Mg2SnO4 [Pbam], at 600 K / r²SCAN / cubic anharmonic force as a percentage of the harmonic force at classical thermal displacements 20 / four-phonon share of heat-carrying phonon scattering in per cent 14 / percentage of κ_lat carried by phonon coherences 14
Zn3FeCr8S16 [R3m, #160], at 300 K / r²SCAN / cubic anharmonic force as a percentage of the harmonic force at classical thermal displacements 17 / four-phonon share of heat-carrying phonon scattering in per cent 8 / percentage of κ_lat carried by phonon coherences 3
BaMg2Ga2N4 [Cm, #8], at 600 K / r²SCAN / cubic anharmonic force as a percentage of the harmonic force at classical thermal displacements 23 / four-phonon share of heat-carrying phonon scattering in per cent 8 / percentage of κ_lat carried by phonon coherences 8
iron aluminate [I41/amd, #141], at 600 K / r2SCAN+U / cubic anharmonic force as a percentage of the harmonic force at classical thermal displacements 18 / four-phonon share of heat-carrying phonon scattering in per cent 12 / percentage of κ_lat carried by phonon coherences 14
BaCuTiS3 [Cmcm, #63], at 300 K / r²SCAN / cubic anharmonic force as a percentage of the harmonic force at classical thermal displacements 21 / four-phonon share of heat-carrying phonon scattering in per cent 9 / percentage of κ_lat carried by phonon coherences 5
LiMn4O8 [P212121, #19], at 300 K / r2SCAN+U / cubic anharmonic force as a percentage of the harmonic force at classical thermal displacements 14 / four-phonon share of heat-carrying phonon scattering in per cent 2 / percentage of κ_lat carried by phonon coherences 4
kawazulite (Bi2Te2Se), at 300 K / r2SCAN+rVV10 / cubic anharmonic force as a percentage of the harmonic force at classical thermal displacements 19 / four-phonon share of heat-carrying phonon scattering in per cent 8 / percentage of κ_lat carried by phonon coherences 6
Ca3Al2O6 [I4/mmm], at 300 K / r²SCAN / cubic anharmonic force as a percentage of the harmonic force at classical thermal displacements 13 / four-phonon share of heat-carrying phonon scattering in per cent 14 / percentage of κ_lat carried by phonon coherences 11